Calculations on SrCuTeO6 (P-31c, #163) with SevenNet-l3i5 (machine-learned potential) yield a unit-cell volume (Z = 2) of 252.4 Å³.
With HSE06+D3(BJ), we obtain for Mo2TiVSe8 (Pmm2) a unit cell volume (Z = 1) of 229.0 Å³.
Calculations on WSiO5 (P4/n, #85) with DFT-r2SCAN yield a cell volume V of 167.9 Å³ and a number of formula units Z of 2.
Calculations on monoclinic NbTe2 (C2/m) with DFT-r2SCAN yield a cell volume V of 498.1 Å³ and a number of atoms in the cell of 18.
Calculations on SrMn2P2 (P-3m1, #164) with DFT-r2SCAN yield a unit-cell volume of 105.8 Å³ and a number of atoms in the cell of 5.
With DFT-PBEsol, we obtain for HfGa2F8 (C2/m, #12) a volume of the conventional unit cell of 314.6 Å³ and a number of atoms in the cell of 22.
Calculations on Ag2ZnCl4 (P21/m) with DFT-r2SCAN yield a unit-cell volume of 310.2 Å³ and a number of atoms in the cell of 14.
Calculations on BaPt2Ni2As6 (C2/c, #15) with DFT-PBE yield a cell volume V of 851.4 Å³ and a number of atoms in the cell of 44.
Calculations on Hg4SiO4 (P4_2/mmc, #131) with r²SCAN+rVV10 yield a unit cell volume (18 atoms) of 344.0 Å³ and a volume per atom of 19.11 Å³.
Calculations on NiAu4Cu5 (P4/mmm) with EAM (force field) yield a unit cell volume (Z = 1) of 139.2 Å³ and a volume per atom of 13.92 Å³.
Calculations on Ca4As2BrI (R-3m, #166) with DFT-PBEsol yield a conventional cell volume (hexagonal axes) of 685.3 Å³ and a number of atoms in the cell of 24.
With MACE-MPA-0 (machine-learned potential), we obtain for BeZnSeTe (P3m1) a unit cell volume (4 atoms) of 93.25 Å³.
Calculations on Sr5Ta4O15 (P-3m1, #164) with DFT-r2SCAN yield a conventional cell volume of 320.2 Å³ and a number of formula units Z of 1.
Calculations on TaP (P-6m2, #187) with DFT-r2SCAN yield a unit cell volume (Z = 1) of 31.61 Å³.
Calculations on TaRe2 (I4/mmm) with DFT-PBEsol yield a unit cell volume of 93.27 Å³ and a number of formula units Z of 2.
With r²SCAN+rVV10, we obtain for Ca(OH)2 (P-3m1) a volume of the unit cell of 52.50 Å³ and a number of atoms in the cell of 5.
With DFT-PBEsol, we obtain for Ba3IrMn2O9 (R3m, #160) a unit cell volume (hexagonal axes) of 585.4 Å³ and a number of formula units Z of 3.
Calculations on RbKTcCl6 (P-31c, #163) with r²SCAN+rVV10 yield a volume of the conventional unit cell of 560.7 Å³, a number of atoms in the cell of 18 and a volume per atom of 31.15 Å³.
With DFT-PBE, we obtain for Lu5Fe2B7 (Cmmm, #65) a unit cell volume of 406.6 Å³, a number of formula units Z of 2 and a volume per atom of 14.52 Å³.
With SevenNet-0 (machine-learned potential), we obtain for Zr3NbC4 (R-3m, #166) a volume of the unit cell (hexagonal axes) of 304.8 Å³ and a number of formula units Z of 3.
With optB86b-vdW+U, we obtain for Pb2CuO2F2 (I4/mmm) a volume of the unit cell of 201.3 Å³ and a number of atoms in the cell of 14.
With DFT-PBE, we obtain for CoSi (F-43m, #216) a conventional cell volume (8 atoms) of 131.9 Å³.
With DFT-r2SCAN, we obtain for Ba4Ru6O19 (I23) a unit cell volume (58 atoms) of 834.6 Å³ and a volume per atom of 14.39 Å³.
Calculations on RbBeTiSe3 (P2_1/m, #11) with r²SCAN+rVV10 yield a unit cell volume of 291.2 Å³ and a number of atoms in the cell of 12.
With DFT-PBEsol, we obtain for KBC (P6_3/mmc, #194) a cell volume V of 67.67 Å³, a number of atoms in the cell of 6 and a volume per atom of 11.28 Å³.
Calculations on MgZn(SeO3)2 (P2_1/c, #14) with DFT-r2SCAN yield a unit cell volume of 228.0 Å³ and a number of formula units Z of 2.
With DFT-PBEsol, we obtain for YRuRh2C (P4/mmm, #123) a conventional cell volume (5 atoms) of 69.73 Å³.
Calculations on Fe2TiSi (Fm-3m) with DFT-r2SCAN yield a conventional cell volume of 179.8 Å³ and a number of atoms in the cell of 16.
Calculations on FrFeSn2O6 (P2/c, #13) with r²SCAN+U yield a unit cell volume of 375.0 Å³ and a number of formula units Z of 2.
Calculations on GaAlN2 (P3m1, #156) with r²SCAN+SOC yield a volume of the conventional unit cell of 43.58 Å³ and a number of formula units Z of 1.
Calculations on TaMo3S8 (P-6m2) with GFN1-xTB (tight binding) (remark: doubtful: it relaxed to a cell whose proportions differ from the given one's by over 8%) yield a unit cell volume (Z = 1) of 211.7 Å³.
With DFT-r2SCAN, we obtain for Cu2Al3 (P-3m1, #164) a volume of the conventional unit cell (5 atoms) of 72.66 Å³.